| Formula | Space group | Theory | Result |
|---|---|---|---|
| tetragonal NiGaRhO4 (nickel gallium rhodium oxide) | P4122 | r2SCAN+U | field gradient Vzz (Ni) -0.49 ×10²¹ V/m²; field gradient's asymmetry (Ni) 0.81; quadrupole coupling size (Ni) 1.92 MHz; highest NQR line (Ni) 1.06 MHz; field gradient Vzz (Ga) -2.16 ×10²¹ V/m²; field gradient's asymmetry (Ga) 0.85 |
| AgCuS4 | P2/c | DFT-r2SCAN | field gradient Vzz (Ag) -5.09 ×10²¹ V/m²; field gradient's asymmetry (Ag) 0.41; field gradient Vzz (Cu) 1.42 ×10²¹ V/m²; field gradient's asymmetry (Cu) 0.91; quadrupole coupling size (Cu) 7.58 MHz; highest NQR line (Cu) 4.28 MHz |
| orthorhombic VCr2Ge (vanadium chromium germanide) | Ama2 | DFT-r2SCAN | field gradient Vzz (V) -0.63 ×10²¹ V/m²; field gradient's asymmetry (V) 0.84; quadrupole coupling size (V) 0.792 MHz; highest NQR line (V) 0.157 MHz; field gradient Vzz (Ge) 1.57 ×10²¹ V/m²; field gradient's asymmetry (Ge) 0.28 |
| monoclinic NaPu5Cl12 (sodium plutonium chloride) | C2/m | r2SCAN+rVV10 | field gradient Vzz (Na) 0.73 ×10²¹ V/m²; field gradient's asymmetry (Na) 0.05; quadrupole coupling size (Na) 1.82 MHz; highest NQR line (Na) 0.912 MHz |
| tetragonal Ni-Cu-Zn compound NiCu4Zn4 | I4/mmm | DFT-r2SCAN | field gradient Vzz (Ni) -1.90 ×10²¹ V/m²; field gradient's asymmetry (Ni) 0.00; quadrupole coupling size (Ni) 7.43 MHz; highest NQR line (Ni) 3.72 MHz; field gradient Vzz (Cu) 1.87 ×10²¹ V/m²; field gradient's asymmetry (Cu) 0.13 |
| tetragonal Li2YNpF8 (lithium yttrium neptunium fluoride) | I-4 | r2SCAN+U | field gradient Vzz (Y) -2.41 ×10²¹ V/m²; field gradient's asymmetry (Y) 0.36 |
| trigonal BaCeUS6 (barium cerium uranium sulfide) | P-31c | r2SCAN+rVV10 | field gradient Vzz (Ba) 2.17 ×10²¹ V/m²; field gradient's asymmetry (Ba) 0.00; quadrupole coupling size (Ba) 12.4 MHz; highest NQR line (Ba) 6.18 MHz; field gradient Vzz (Ce) 3.47 ×10²¹ V/m²; field gradient's asymmetry (Ce) 0.00 |
| Sr2BiIrO6 | P21/c | DFT-r2SCAN | field gradient Vzz (Sr) -4.13 ×10²¹ V/m²; field gradient's asymmetry (Sr) 0.24; quadrupole coupling size (Sr) 30.4 MHz; highest NQR line (Sr) 5.05 MHz; field gradient Vzz (Bi) 6.44 ×10²¹ V/m²; field gradient's asymmetry (Bi) 0.61 |
| trigonal Rb3CaHg2Br9 (rubidium calcium mercury bromide) | P-3m1 | r2SCAN+rVV10 | field gradient Vzz (Ca) 0.079 ×10²¹ V/m²; field gradient's asymmetry (Ca) 0.00; quadrupole coupling size (Ca) 0.078 MHz; highest NQR line (Ca) 0.017 MHz |
| orthorhombic BaNiPu2N4 (barium nickel plutonium nitride) | Cmcm | DFT-r2SCAN | field gradient Vzz (Ba) 13.7 ×10²¹ V/m²; field gradient's asymmetry (Ba) 0.59; quadrupole coupling size (Ba) 78.3 MHz; highest NQR line (Ba) 41.4 MHz; field gradient Vzz (Ni) 4.82 ×10²¹ V/m²; field gradient's asymmetry (Ni) 0.19 |
| monoclinic Ti-Co compound Ti5Co2 | C2/c | DFT-r2SCAN | field gradient Vzz (Co) 1.48 ×10²¹ V/m²; field gradient's asymmetry (Co) 0.81; quadrupole coupling size (Co) 15.0 MHz; highest NQR line (Co) 2.99 MHz |
| orthorhombic Nb4Ge2C | Pbam | DFT-r2SCAN | field gradient Vzz (Ge) -10.1 ×10²¹ V/m²; field gradient's asymmetry (Ge) 0.08; quadrupole coupling size (Ge) 47.7 MHz; highest NQR line (Ge) 7.94 MHz; field gradient Vzz (C) -0.38 ×10²¹ V/m²; field gradient's asymmetry (C) 0.16 |